First-principles data

Compound	Space group	System	Method	Remark	Result
lanthanum cobalt hydride LaCoH4	Cmcm	-	HSE06	-	calculated Eg^dir 1.67 eV
manganese protactinium fluoride Mn2PaF11	C2/c	-	r²SCAN+U	-	mean atomic volume 13.8 Å3/atom
zirconium ruthenium boride ZrRu3B	Pm-3m	at the lattice parameters of TaRu3B	PBEsol	-	density of electronic states g(E) within roughly 0.2 eV on either side of the Fermi level 0.497 states/eV per atom; intraband plasma frequency ωp (isotropic average) 4.880 eV; orientationally averaged ρλ figure of merit 11.43 10⁻¹⁶ Ω m²
trigonal SnS2(0001) covered by trigonal AlAsO4(0001)	-	-	r²SCAN+rVV10	-	interfacial work of separation 0.322 J/m2; d_min (film–substrate) 2.45 angstrom; interface dipole potential step ΔV 0.576 eV
calcium platinum phosphide Ca2PtP	Amm2	-	r2SCAN	-	(ρλ)_max (worst transport axis) 34.9 ×10⁻¹⁶ Ω m²
intermetallic Hf4MoIr3	I4/mmm	-	r2SCAN	metallic, and in good metals electrons carry most of the heat	Pugh's ductility index (B/G) 2.35; speed of longitudinal sound waves 4.48 km s⁻¹; S-wave velocity VS 2.34 km s⁻¹; mean sound velocity vm 2.61 km s⁻¹; Debye temp. 300 K; amorphous limit of the lattice thermal conductivity 0.76 W/(m K)
lead yttrium copper sulfide PbYCuS3	Pnma	-	r2SCAN	-	electron effective mass mn* (density of states) 5.2 m0; NC (300 K) 3e+20 per cm³; energy separation between the two lowest conduction bands 0.00 eV; valence-band hole effective mass 1.9 m0; m*_DOS,h 2.5 m0; effective valence band density of states (300 K) 1e+20 per cm³
intermetallic NdCoGa	Pnma	-	r2SCAN	-	principal EFG component Vzz at the Co site 2.50 ×10²¹ V/m²; η of the EFG at Co 0.25; unsigned quadrupole coupling constant (QCC) of Co 25.4 MHz; highest Co NQR frequency 5.41 MHz; principal EFG component Vzz at the Ga site -4.22 ×10²¹ V/m²; η of the EFG at Ga 0.91
intermetallic TaPt	-	(110) surface slab, film thickness ca. 9 Å, Miller–Bravais indices {11-22} in the underlying hexagonal lattice	r2SCAN	-	density of electronic states g(E) within roughly 0.2 eV on either side of the Fermi level 0.716 states/eV per atom
strontium zinc oxide SrZn7O8	P3m1	-	r2SCAN	-	bulk modulus K 130 GPa
FeSi4P4	P1	p-type conduction	r²SCAN+SOC	The undoped crystal's own electrons and holes change the coefficient by 10 μV/K or more up to 10¹⁸ per cm³ at 900 K, and the second set's often at heavier doping and lower temperature too. Those values hang on the gap, and on giving electrons and holes the same relaxation time. r2SCAN usually makes a gap too narrow. HSE06 gives these bands a gap of 1.76 eV	S at carrier concentration 1e+18 cm⁻³ and T = 300 K 674 uV/K; S at carrier concentration 1e+19 cm⁻³ and T = 300 K 477 uV/K; S at carrier concentration 1e+20 cm⁻³ and T = 300 K 292 uV/K; S at carrier concentration 1e+21 cm⁻³ and T = 300 K 148 uV/K
TlUSe2Cl	P2_1/m	-	r²SCAN+rVV10	-	electron effective mass 7.80 m0